HfO2 with a Hf3Pt overlayer; DFT (r2SCAN) (remark: a learned potential made the glass); work function of the metal surface exposed by separating the interface: 3.51 eV; unrelaxed interfacial separation energy per unit area: 3.60 J m⁻²
B33 ZrAl; DFT (r2SCAN); free-carrier plasma frequency: 4.50 eV; Fermi velocity v_F (rms): 5.12 ×10⁵ m/s; electrical resistivity times electron MFP: 13.1 ×10⁻¹⁶ Ω m²; ħω_p,min: 3.34 eV; ω_p,max: 6.06 eV; resistivity × MFP along the best axis: 7.32 ×10⁻¹⁶ Ω m²
Cu2ZnF6 (No. 58); DFT (r2SCAN); splitting between the top valence band and the next same-spin band: 0.17 eV
Rb2BrF (P4/nmm); r2SCAN+rVV10; electron DOS effective mass: 0.46 m0; conduction-band effective DOS at room temperature: 7.7e+18 cm⁻³; gap to the next-higher conduction band: 1.20 eV; hole mass: 5.6 m0; effective hole mass for density of states calculations: 14 m0; effective density of states for holes at room temperature: 1.4e+21 cm⁻³